tetragonal Y₂MgGe₂ [P4/mbm]
functional: DFT-r2SCAN
states at the Fermi level per eV per atom of its element (Y 4d): 0.43
states at the Fermi level per eV per atom of its element (Ge 4s): 0.003
states at the Fermi level per eV per atom of its element (Ge 4p): 0.13

tetragonal Sr₃Ti₂O₇(001) on cubic Ge(100)
functional: r2SCAN+rVV10 with HSE06 band edges
valence offset (film less substrate): -3.55 eV
conduction offset (film less substrate): -0.773 eV

AgCuIn2Te2Se2 [C2]
functional: r2SCAN+rVV10
elastic constant (C44): 21.6 GPa
elastic constant (C55): 10.0 GPa
elastic constant (C66): 24.2 GPa
elastic constant (C15): -0.3 GPa
elastic constant (C25): -0.2 GPa
elastic constant (C35): 0.6 GPa

orthorhombic VAuZn [Cmcm]
functional: DFT-r2SCAN
resistivity times mean free path along worst axis: 29.1 ×10⁻¹⁶ Ω m²

cubic TiVWIr [F-43m]
functional: DFT-r2SCAN
interband ε2 (0.5 eV): 62
interband ε2 (0.75 eV): 55
interband ε2 (1 eV): 51
interband ε2 (1.25 eV): 86
interband ε2 (1.5 eV): 71
interband ε2 (2 eV): 31

orthorhombic La₃P₂O [Immm]
functional: DFT-r2SCAN
density: 5.677 g/cm³
mean distance to the nearest neighbour: 2.826 Å
lattice constant a: 4.058 Å
lattice constant b: 5.866 Å
lattice constant c: 12.16 Å
mean distance from the O site to its 6 nearest neighbours: 2.802 Å

rhombohedral CrTiN₂ [R-3m]
functional: DFT-r2SCAN
energy of formation: -1.37 eV per atom

rhombohedral CaZrZn₁₇ [R3m]
functional: DFT-r2SCAN
interband ε2 (3 eV): 25
interband ε2 (5 eV): 5.1

tetragonal ZnRuTaO₆ [P4₂nm]
functional: DFT-r2SCAN
mean spins with what they induce (Ru): 2.88 μB

PdIn in contact with F-terminated diamond(110)
functional: DFT-r2SCAN
interface energy: -3.87 J/m²

LuInSe2 [R3m], -0.5% biaxial strain in the (0001) plane
functional: HISS
theoretical band gap: 1.18 eV

orthorhombic YIn₂(PO₄)₃ [Imma]
functional: DFT-r2SCAN
bulk modulus: 155 GPa